Computed values

Within optB88-vdW, intermetallic YRhPt in Imma, no. 74 is found to have a unit cell volume of 221.3 Å³ and a number of atoms in the cell of 12.
ThZn2 in P6/mmm was studied in DFT (r2SCAN), where its unit-cell volume (3 atoms) equals 64.27 Å³.
Within DFT (PBEsol), HfZrTi2Ta4Ge4 in Amm2 is found to have a cell volume V of 418.0 Å³ and a number of atoms in the cell of 24.
Within DFT (r2SCAN), manganese aluminum gallium germanide (Mn$_{4}$AlGa$_{3}$Ge$_{4}$) in I4mm, no. 107 is found to have a unit cell volume of 361.6 Å³ and a number of formula units Z of 2.
Y$_{2}$In$_{2}$Ga$_{3}$AlN$_{8}$ in Pm, no. 6 was studied in DFT (PBE), where its conventional cell volume (16 atoms) equals 228.5 Å³.
V5MnBeSi in Pmm2 was studied in DFT (r2SCAN), where its conventional cell volume equals 98.16 Å³ and its number of atoms in the cell equals 8.
Within DFT (r2SCAN), intermetallic Ca$_{2}$YPd$_{2}$ in P4/mbm, no. 127 is found to have a conventional cell volume (Z = 2) of 248.4 Å³ and a volume per atom of 24.84 Å³.
Within r²SCAN+U, magnesium vanadium oxide (Mg$_{3}$VO$_{4}$) in R$\bar{3}$m, no. 166 is found to have a unit cell volume (hexagonal axes, 24 atoms) of 227.3 Å³.